First-principles data

formula & symmetry & case & functional & smallest eigenvalue of the plasma frequency tensor [eV] & ω_p,mid/ω_p,max (principal values) & width of the transparency window above the lowest plasmon [eV] & reflectance (633 nm) [%] & plasmonic figure of merit −ε′/ε″ at 633 nm & CIELAB lightness \\
\hline
CaHf3S6 & C2/m & wavelength: 633, thickness: 10 & GGA-PBEsol & 1.48 & 1 & 0.64 & 18 & 0.00 & 60 \\